{"formula": "trigonal BrGeI", "sg": "#156", "xc": "rev-vdW-DF2", "unit cell volume (3 atoms) [Å³]": 97.16, "volume per atom [Å³]": 32.39}
{"formula": "cubic CoNi5S8", "sg": "#216", "xc": "DFT (PBEsol)", "volume of the unit cell [Å³]": 797.5, "number of formula units Z": 4, "volume per atom [Å³]": 14.24}
{"formula": "orthorhombic Bi3InNi2", "sg": "#38", "xc": "DFT (PBEsol)", "volume of the conventional unit cell [Å³]": 268.9, "number of atoms in the cell": 12, "volume per atom [Å³]": 22.41}
{"formula": "tetragonal In4IrPt3Sr2", "sg": "#115", "xc": "DFT (PBEsol)", "unit-cell volume (Z = 1) [Å³]": 224.5}
{"formula": "ferroelectric lithium metaniobate", "sg": "#161", "xc": "r2SCAN+D4", "volume of the conventional unit cell (hexagonal axes, 30 atoms) [Å³]": 314.7}
{"formula": "monoclinic C12InK23N24", "sg": "#8", "xc": "B3LYP", "volume of the conventional unit cell (120 atoms) [Å³]": 2269, "volume per atom [Å³]": 18.91}
{"formula": "rhombohedral LiSb2Te3Th4", "sg": "#166", "xc": "r2SCAN+rVV10", "cell volume V (hexagonal axes, Z = 3) [Å³]": 932.1}
{"formula": "BiSbSTe2", "sg": "Pm", "xc": "CHGNet 0.3.0 (machine-learned potential)", "remark": "doubtful: it relaxed to a cell whose proportions differ from the given one's by over 8%", "cell volume V (Z = 2) [Å³]": 360.8}